Simulation summary

## ZrRhSbSe5 [C2/m]
PET-MAD, harmonic, at constant volume, on a structure that the potential relaxed and DFT didn't results
lattice specific heat Cv at 298 K (harmonic phonons, ML potential): 190.4 J/(mol K)

## Y3InO6 (yttrium indium oxide) [Ia-3]
r2SCAN, harmonic, at constant volume results
lattice specific heat at 298 K in the harmonic approximation (r2SCAN): 202 J/(mol K)

## intermetallic NbV4Ir5 [P4/mmm]
r²SCAN results
energy above hull (E_hull): 50 meV atom⁻¹
atomisation energy per atom: 6.64 eV per atom
total density of states (TDOS) at EF: 0.76 per eV per atom
band-structure Sommerfeld coefficient γ_band: 18.0 mJ/(mol K²)
D_calc: 14.76 g/cm3
formation energy per atom including spin-orbit coupling: -0.569 eV per atom

## Ta4GeB3 [P63/mmc]
r²SCAN results
energy above hull (E_hull): 110 meV atom⁻¹
atomisation energy per atom: 7.43 eV per atom
total density of states (TDOS) at EF: 0.31 per eV per atom
band-structure Sommerfeld coefficient γ_band: 5.84 mJ/(mol K²)
D_calc: 12.88 g/cm3
formation energy per atom including spin-orbit coupling: -0.646 eV per atom

## intermetallic Hf2AuZn16 [R3m]
r²SCAN results
energy above hull (E_hull): 16 meV atom⁻¹
atomisation energy per atom: 2.25 eV per atom
total density of states (TDOS) at EF: 0.21 per eV per atom
band-structure Sommerfeld coefficient γ_band: 9.1 mJ/(mol K²)
D_calc: 9.49 g/cm3
formation energy per atom including spin-orbit coupling: -0.157 eV per atom

## intermetallic ZrNbW4 [F-43m]
PBEsol+DMFT results
Sommerfeld coefficient: 6.894 mJ/(mol K²)

## W3IrB3 (tungsten iridium boride) [Cmcm]
r²SCAN results
energy above hull (E_hull): 55 meV atom⁻¹
atomisation energy per atom: 7.41 eV per atom
total density of states (TDOS) at EF: 0.47 per eV per atom
band-structure Sommerfeld coefficient γ_band: 7.77 mJ/(mol K²)
D_calc: 16.66 g/cm3
formation energy per atom including spin-orbit coupling: -0.302 eV per atom

## Ni4La2Sb3As [P-4m2]
r²SCAN results
energy above hull (E_hull): 18 meV atom⁻¹
atomisation energy per atom: 4.48 eV per atom
total density of states (TDOS) at EF: 0.38 per eV per atom
band-structure Sommerfeld coefficient γ_band: 9.0 mJ/(mol K²)
D_calc: 8.11 g/cm3
formation energy per atom including spin-orbit coupling: -0.777 eV per atom

## CuBeAlO3 [P3m1]
r2SCAN, harmonic, at constant volume results
lattice specific heat at 298 K in the harmonic approximation (r2SCAN): 95.4 J/(mol K)

## intermetallic Hf2Co3Ru [R-3m]
r²SCAN results
energy above hull (E_hull): 123 meV atom⁻¹
atomisation energy per atom: 5.86 eV per atom
total density of states (TDOS) at EF: 0.84 per eV per atom
band-structure Sommerfeld coefficient γ_band: 11.82 mJ/(mol K²)
D_calc: 12.2 g/cm3
formation energy per atom including spin-orbit coupling: -0.330 eV per atom

## ordered Fe3Ga0.5Al0.5 [Cmmm]
r²SCAN results
energy above hull (E_hull): 7 meV atom⁻¹
atomisation energy per atom: 4.45 eV per atom
total density of states (TDOS) at EF: 0.40 per eV per atom
band-structure Sommerfeld coefficient γ_band: 3.76 mJ/(mol K²)
D_calc: 7.42 g/cm3

## PdPtCu4 [F-43m]
r²SCAN results
energy above hull (E_hull): 74 meV atom⁻¹
atomisation energy per atom: 4.30 eV per atom
total density of states (TDOS) at EF: 0.31 per eV per atom
band-structure Sommerfeld coefficient γ_band: 4.32 mJ/(mol K²)
D_calc: 12.2 g/cm3
formation energy per atom including spin-orbit coupling: -0.066 eV per atom